* BaCaSi4O10 (space group P4/ncc): r2SCAN+U ΔSCF, scaled to measurement (remark: in a strongly distorted host) Ce³⁺ 4f→5d_1 excitation energy 3.56 eV
* Sr₃(BO₃)₂ (strontium orthoborate) (space group #167): r2SCAN+U ΔSCF, scaled to measurement Ce³⁺ 4f→5d_1 excitation energy 3.48 eV, 5d-to-4f radiative transition energy of trivalent cerium 3.09 eV